Computed values

crystal	space group	system	functional	result
CaMg2Sb2	P-3m1	at 600 K	r2SCAN+rVV10	lattice thermal conductivity 2.8 W/(m K); isotopically pure lattice thermal conductivity 2.8 W/(m K); lattice thermal conductivity in 100 nm grains 2.0 W/(m K); lattice thermal diffusivity 1.9 mm²/s; isochoric heat capacity 1.45 MJ/(m³ K); heat capacity weighted anharmonic linewidth percent of frequency 3.3
Ni3AuSi6	R-3m	(01-12)-oriented surface, outermost layer Si, subsurface Si and NiSi	r²SCAN	outer atoms move out from slab middle (Si) -0.40 Å
Au8Si	I4/mmm	-	r²SCAN	mean Bader basin volume (Au) 17.7 Å³; mean Bader basin volume (Si) 13.9 Å³
behierite (tantalum orthoborate)	-	temperature: 300	r²SCAN	lattice thermal conductivity in its best direction at 300 K by the Boltzmann equation in r2SCAN 51.82 W/(m K); mean lattice thermal conductivity with one isotope of each element at 300 K by the Boltzmann equation in r2SCAN 46.12 W/(m K); share of the heat-carrying phonons' scattering that is by four-phonon collisions at 300 K by the Boltzmann equation in r2SCAN 2.5 %; free path beyond which half of the heat is carried at 300 K by the Boltzmann equation in r2SCAN 188.5 nm; lattice thermal conductivity along a at 300 K by the Boltzmann equation in r2SCAN 43.03 W/(m K); lattice thermal conductivity along b at 300 K by the Boltzmann equation in r2SCAN 43.03 W/(m K)